Simulation summary

Formula  Symmetry  System  Theory  Remark  Result
Li2GeO3  Cmc21  Ge on Li's site  HSE  -  trap level E_t − E_v (+1/+3) 2.43 eV; trap depth E_c − E_t (+1/+3) 3.24 eV
amorphous HfO (atomic ratio Hf:O = 33.3:66.7)  -  Ba atom occupying a Hf site (BaHf), mean over sites  HSE  this method failed its lab check; a learned potential made the glass  trap level E_t − E_v (-1/0) 2.76 eV; trap depth E_c − E_t (-1/0) 2.90 eV; trap level E_t − E_v (-2/-1) 1.51 eV; trap depth E_c − E_t (-2/-1) 4.15 eV; trap level E_t − E_v (-2/0) 2.13 eV; trap depth E_c − E_t (-2/0) 3.52 eV
monoclinic ordered Zr0.5Ti0.5O2  P2/c, no. 13  native O interstitial (O_{i})  HSE  -  trap level E_t − E_v (0/+2) 1.04 eV; trap depth E_c − E_t (0/+2) 3.71 eV; trap level E_t − E_v (-2/0) 2.42 eV; trap depth E_c − E_t (-2/0) 2.32 eV
orthorhombic AsMgPSi  I212121, no. 24  Nb atom occupying a Si lattice site (NbSi)  r²SCAN with HSE06 band edges  -  trap level E_t − E_v (0/+1) 0.88 eV; trap depth E_c − E_t (0/+1) 1.02 eV; trap level E_t − E_v (-1/0) 1.77 eV; trap depth E_c − E_t (-1/0) 0.12 eV
diamond (C)  -  Ag on a lattice site (AgC)  r²SCAN with HSE06 band edges  -  trap level E_t − E_v (-2/-1) 4.54 eV; trap depth E_c − E_t (-2/-1) 0.76 eV
K2AgAs3Se6  P21/c  F on Se's site, site 4e at 0.09 0.22 0.06  r²SCAN+rVV10 with HSE06 band edges  -  trap level E_t − E_v (-1/+1) 1.15 eV; trap depth E_c − E_t (-1/+1) 0.99 eV
wurtzite AlN  P63mc  interstitial H next to interstitial N  HSE  -  trap level E_t − E_v (+1/+2) 0.43 eV; trap depth E_c − E_t (+1/+2) 5.17 eV; trap level E_t − E_v (0/+1) 1.91 eV; trap depth E_c − E_t (0/+1) 3.69 eV; trap level E_t − E_v (-2/0) 4.42 eV; trap depth E_c − E_t (-2/0) 1.18 eV
monoclinic Lu2O11Ti4  C2/c, no. 15  Mg atom occupying a Lu lattice site (MgLu)  HSE  -  trap level E_t − E_v (-1/+1) 1.10 eV; trap depth E_c − E_t (-1/+1) 3.71 eV
orthorhombic ordered Ga0.2Al0.8P  Imm2, no. 44  H at an interstitial site (H_{i})  r²SCAN with HSE06 band edges  -  trap level E_t − E_v (-1/+1) 1.32 eV; trap depth E_c − E_t (-1/+1) 0.95 eV
amorphous SrTiO (atomic ratio Sr:Ti:O = 20:20:60)  -  F at an interstitial site (F_{i}), mean over sites  r²SCAN  the same calculation in HSE06 failed its lab check; a learned potential made the glass  trap level E_t − E_v (-1/0) 0.39 eV
sulvanite-type Cu3VTe4  P-43m  interstitial H  r²SCAN+rVV10 with HSE06 band edges  -  trap level E_t − E_v (0/+1) 0.56 eV; trap depth E_c − E_t (0/+1) 0.54 eV; trap level E_t − E_v (-1/0) 0.61 eV; trap depth E_c − E_t (-1/0) 0.48 eV
perovskite SrHfS3  Pnma  Hf vacancy  r²SCAN with HSE06 band edges  -  trap level E_t − E_v (+2/+4) 0.50 eV; trap depth E_c − E_t (+2/+4) 1.82 eV; trap level E_t − E_v (0/+2) 0.74 eV; trap depth E_c − E_t (0/+2) 1.58 eV; trap level E_t − E_v (-4/0) 1.27 eV; trap depth E_c − E_t (-4/0) 1.06 eV
cubic GeHf3O8  P-43m, no. 215  native Hf interstitial (Hf_{i})  HSE  -  trap level E_t − E_v (+3/+4) 3.09 eV; trap depth E_c − E_t (+3/+4) 3.01 eV; trap level E_t − E_v (+2/+3) 3.45 eV; trap depth E_c − E_t (+2/+3) 2.65 eV
trigonal ordered Mg0.8Cd0.2Se  P3m1, no. 156  Se vacancy (VSe), site 1a at 0 0 0.72  r²SCAN+rVV10 with HSE06 band edges  -  trap level E_t − E_v (0/+2) 1.11 eV; trap depth E_c − E_t (0/+2) 1.51 eV; trap level E_t − E_v (-1/0) 2.41 eV; trap depth E_c − E_t (-1/0) 0.20 eV; trap level E_t − E_v (-2/-1) 2.61 eV; trap depth E_c − E_t (-2/-1) 0.01 eV
B-O5Ta2  C2/c, no. 15  As atom occupying an O lattice site (AsO), site 8f at 0.11 0.45 0.97  r²SCAN with HSE06 band edges  further charges may be stable  trap level E_t − E_v (-1/+3) 3.58 eV; trap depth E_c − E_t (-1/+3) 1.11 eV
trigonal ordered Ga0.5Al0.5N  P3m1, no. 156  Mg atom occupying a Ga lattice site (MgGa)  r²SCAN with HSE06 band edges  further charges may be stable  trap level E_t − E_v (-1/0) 0.73 eV; trap depth E_c − E_t (-1/0) 3.48 eV
monoclinic ordered Mg0.25Zn0.75O  Cm, no. 8  F atom occupying an O lattice site (FO), site 2a at 0.56 0 0.22  HSE  -  trap level E_t − E_v (0/+1) 3.02 eV; trap depth E_c − E_t (0/+1) 0.05 eV
monoclinic O5Te2  P21, no. 4  H at an interstitial site (H_{i})  r²SCAN with HSE06 band edges  -  trap level E_t − E_v (-1/+1) 2.25 eV; trap depth E_c − E_t (-1/+1) 0.92 eV
monoclinic BGa7N8  Cm, no. 8  Be atom occupying a B lattice site (BeB)  HSE  -  trap level E_t − E_v (-1/0) 0.15 eV; trap depth E_c − E_t (-1/0) 3.28 eV
monoclinic ordered AgInTe1.5S0.5  C2, no. 5  N atom occupying a S lattice site (NS)  r²SCAN+rVV10 with HSE06 band edges  -  trap level E_t − E_v (-1/0) 0.04 eV; trap depth E_c − E_t (-1/0) 1.02 eV
monoclinic O4Rb2W  C2/m, no. 12  Ba atom occupying a Rb lattice site (BaRb), site 4i at 0.01 0 0.24  HSE  further charges may be stable  trap level E_t − E_v (0/+1) 5.48 eV; trap depth E_c − E_t (0/+1) 0.70 eV
trigonal Ba3CdO9Ta2  P-3m1, no. 164  Ta vacancy (VTa)  HSE  further charges may be stable  trap level E_t − E_v (0/+1) 1.09 eV; trap depth E_c − E_t (0/+1) 4.00 eV; trap level E_t − E_v (-1/0) 1.61 eV; trap depth E_c − E_t (-1/0) 3.48 eV; trap level E_t − E_v (-5/-1) 2.52 eV; trap depth E_c − E_t (-5/-1) 2.58 eV
Zn2SnSiN4  Pmn21  C on N's site, site 4b at 0.22 0.82 0.89  DD-RSH-CAM  further charges may be stable  trap level E_t − E_v (-1/0) 1.53 eV; trap depth E_c − E_t (-1/0) 1.48 eV
monoclinic BaSe2  C2/c, no. 15  Se vacancy (VSe)  HSE  -  trap level E_t − E_v (-2/0) 1.36 eV; trap depth E_c − E_t (-2/0) 0.28 eV